Formula, Symmetry, Method, Result
OsCu₃, P4/mmm, DFT (PBE), conventional cell volume (Z = 1) 50.62 Å³
theta-Al2Cu, I4/mcm, DFT (PBEsol), unit-cell volume (Z = 4) 174.6 Å³; volume per atom 14.55 Å³
ordered Ta₀.₅Nb₀.₅CoAg₂, P4̄m2, AM05, cell volume V (8 atoms) 118.8 Å³
NbNBr₂, P2₁/m, r²SCAN+D4, cell volume 226.6 Å³; number of atoms in the cell 8; volume per atom 28.33 Å³